First-principles data

Within r2SCAN, Fe₂Pd₆B in #225 is found to have a second-order elastic constant C11 of 248 GPa, a second-order elastic constant C12 of 143 GPa and a second-order elastic constant C44 of 60.5 GPa.
TiAlSi in #63 was studied in r2SCAN, where its number of 3d electrons per titanium atom in filled states equals 3.1, its mean energy of the filled titanium 3d states measured from the Fermi level equals -1.99 eV, its number of 3p electrons per aluminum atom in filled states equals 2.2, its mean energy of the filled aluminum 3p states measured from the Fermi level equals -3.90 eV, its number of 3p electrons per silicon atom in filled states equals 2.8 and its mean energy of the filled silicon 3p states measured from the Fermi level equals -3.98 eV.
Within HSE06, In₃AuSb₄ in #123 is found to have a mean density of states in a window of roughly ±0.2 eV centred on EF of 0.453 states/eV per atom.
Within r2SCAN with HSE06 band edges, In vacancy in In2O3 in Pbcn (in the growth that favours it most) (remark: further charges may be stable) is found to have a formation energy (charge -3, Fermi level at VBM) of 11.31 eV.
CuVO₃F in #2 was studied in r2SCAN, where its specific isochoric heat capacity cv at T = 298 K equals 0.624 J/(g K).
Fm-3m Cu(100) on P21/c TaON(100) was studied in r2SCAN+rVV10 (remark: this method failed a lab check: work of separation), where its work per unit area to separate the interface into two free surfaces equals 1.52 J/m2.
Within r2SCAN+rVV10 with HSE06 band edges, CaPtO₃ (010) (Cmcm) on SnO₂ (100) (P4₂/mnm), coincidence cell 2 is found to have a VBO (CaPtO₃ − SnO₂) of 1.02 eV and a CBO (CaPtO₃ − SnO₂) of 1.27 eV.
Fe₅Hg in #65 was studied in BLYP, where its mean density of states in a window of roughly ±0.2 eV centred on EF equals 0.787 states/eV per atom, its near-EF spin polarization equals -32.17 % and its largest atomic spin magnetic moment equals 2.473 μB.